Task: estimate the DFT-PBEsol result for Hf5C2N3 [I4/mmm].
Answer: unit cell volume (20 atoms) 233.8 Å³ and volume per atom 11.69 Å³

Q: What does hybrid DFT (HSE06) give for orthorhombic PbRh3 [Fmmm]?
A: The unit cell volume is 248.8 Å³ and the number of atoms in the cell is 16.

Task: estimate the MS2 result for orthorhombic AlRuTa2 [Immm].
Answer: unit cell volume 125.8 Å³ and number of formula units Z 2

Q: What does r2SCAN+rVV10 give for monoclinic SmNd2K3Se6 [C2/m]?
A: The unit cell volume (Z = 2) is 724.6 Å³ and the volume per atom is 30.19 Å³.